DFT results

Crystal & Space group & Method & Result \\
\hline
La₂NiAlO₆ & P4/mmm & MACE-MPA-0 (machine-learned potential) & cell volume (10 atoms) 113.8 Å³; volume per atom 11.38 Å³ \\
Li2V4O11 & C2/m & PBE+U & cell volume 400.9 Å³; number of atoms in the cell 34 \\
SnPbSe₂ & P4/mmm & PET-OMat-S (machine-learned potential) & cell volume 115.9 Å³; number of atoms in the cell 4 \\
Ge2Sn2SeTe3 & P4/mmm & MACE-MPA-0 (machine-learned potential) & cell volume 229.4 Å³; number of atoms in the cell 8; volume per atom 28.68 Å³ \\
Ho6Ir5 & Immm & r2SCAN & cell volume (22 atoms) 460.7 Å³ \\
fcc Sn & - & PET-MAD-S 1.6 (machine-learned potential) & cell volume (4 atoms) 108.7 Å³ \\
PtVO₄ & I4₁md & r2SCAN & cell volume 248.2 Å³; number of atoms in the cell 24; volume per atom 10.34 Å³ \\
Cs₂Fe₂P₃O₈F₇ & Aea2 & r²SCAN+U & cell volume (Z = 4) 1396 Å³ \\
Y₂TeSeF₂ & C2/m & r2SCAN & cell volume (Z = 4) 547.3 Å³ \\
Y2Sc2AlInN6 & P2/m & MACE-MPA-0 (machine-learned potential) & cell volume 149.2 Å³; number of formula units Z 1 \\
HfZrSbI₂ & P3m1 & r²SCAN+rVV10 & cell volume (Z = 1) 152.2 Å³ \\
La₂NiIr₃Si₄ & P4̄m2 & r2SCAN & cell volume (Z = 1) 174.1 Å³ \\
Ni₂Zn₃In & P6/mmm & r2SCAN & cell volume 85.08 Å³; number of formula units Z 1 \\
Sn₂Ge & P4₂/ncm & r2SCAN & cell volume (Z = 4) 383.3 Å³; volume per atom 31.94 Å³ \\
CaNb₂Ru₃ & P4/mmm & PBEsol & cell volume (Z = 1) 100.9 Å³; volume per atom 16.81 Å³ \\
RbCo₂In₉ & P6/mmm & r2SCAN & cell volume 283.9 Å³; number of formula units Z 1 \\
Mg₂Zn₂SeS₃ & C2 & PBEsol & cell volume 346.2 Å³; number of formula units Z 2 \\
Y3Ir2PtZn3 & P-62m & r2SCAN & cell volume 171.5 Å³; number of formula units Z 1 \\
MnCoPt & P3̄m1 & r2SCAN & cell volume 83.46 Å³; number of formula units Z 2 \\
SnNb₂O₅ & P1 & r²SCAN+rVV10 & cell volume (80 atoms) 1178 Å³; volume per atom 14.72 Å³ \\
Co4Fe & R-3m & EAM (force field) & cell volume (hexagonal axes, Z = 3) 168.2 Å³; volume per atom 11.21 Å³ \\
C15 CaNi2 & Fd-3m & vdW-DF-C09 & cell volume (24 atoms) 351.8 Å³ \\
Pb₂SnS₃ & Pmmn & rMS-RPBEl & cell volume (Z = 2) 326.2 Å³; volume per atom 27.19 Å³ \\
TiCo & R3̄m & LDA & cell volume (hexagonal axes, 6 atoms) 75.43 Å³ \\